SrPdN (P4$_{2}$/mmc) by r2SCAN meta-GGA → unscreened free-carrier plasma energy ħω_p 4.17 eV, minimum unscreened plasma energy over polarizations 0.56 eV, lowest plasmon energy 12.00 eV, solar-weighted absorptance of an optically thick sample 55 %, fraction of daylight transmitted by a 10-nm-thick film 69 %, hyperbolic bandwidth 0.96 eV
BaDyFe$_{4}$O$_{7}$ (P1) by r2SCAN+U → C$_{44}$ 43.8 GPa, C$_{55}$ 43.0 GPa, C$_{66}$ 30.6 GPa, C$_{14}$ 1.4 GPa, C$_{15}$ 2.0 GPa, C$_{16}$ -7.8 GPa
In$_{2}$SnO$_{5}$ (Cmcm) by r2SCAN meta-GGA → rms atomic displacement of indium per Cartesian direction at 298 K 0.067 Å, rms atomic displacement of tin per Cartesian direction at 298 K 0.062 Å, rms atomic displacement of oxygen per Cartesian direction at 298 K 0.090 Å
ScHf$_{4}$In$_{5}$ (P4/mmm) by r2SCAN meta-GGA → log-log slope of magnetic moment versus volume 0.96, modulus of hydrostatic compression 98.5 GPa
CuAu-type MgIn by r2SCAN meta-GGA → Mg-site V$_{zz}$ 0.11 ×10²¹ V/m², EFG asymmetry parameter η at the Mg site 0.00, magnitude of the Mg quadrupole coupling constant 0.512 MHz, highest-frequency Mg NQR line 0.154 MHz, In-site V$_{zz}$ -4.23 ×10²¹ V/m², EFG asymmetry parameter η at the In site 0.00
YMg$_{2}$Ir (Pnma) by r2SCAN meta-GGA → enthalpy of formation -0.52 eV/atom
YZrMnB$_{6}$ (Pbam) by r2SCAN meta-GGA → density 5.66 g/cm³, formation energy ΔE$_{cp}$ relative to the most competing phases 0 meV per atom, E$_{coh}$ 6.37 eV/atom, DOS at the Fermi level 0.13 per eV per atom
Ba2InMoO6 (R-3m) by r2SCAN+U → Curie temperature (Tc) 12 K, T$_{ord}$ (mean field) 16 K, Curie–Weiss temperature 15 K, energy width of the spin-wave spectrum 15 meV, spin wave stiffness parameter D$_{sw}$ 40 meV Å², exchange stiffness coefficient 0.11 pJ/m
Sr$_{3}$Al$_{2}$ZrO$_{9}$ (P$\bar{3}$m1) by r2SCAN meta-GGA → DOS(E$_{F}$) 0.31 per eV per atom
CaGa$_{2}$Al$_{4}$ (P4$_{2}$/mnm) by r2SCAN meta-GGA → ħω_p 5.33 eV, root mean square (RMS) electron velocity on the Fermi surface 9.81 ×10⁵ m/s, ρ·λ 18.0 ×10⁻¹⁶ Ω m², plasma frequency along the direction where it is lowest 4.74 eV, max. plasma freq. 6.34 eV, resistivity scaling figure of merit ρλ for the best axis 12.5 ×10⁻¹⁶ Ω m²
Sr$_{21}$La$_{6}$O$_{26}$ (Immm) by r2SCAN meta-GGA → bulk elastic modulus 95 GPa
MgMnSc2O6 (R-3) by r2SCAN+U → bulk elastic modulus 144 GPa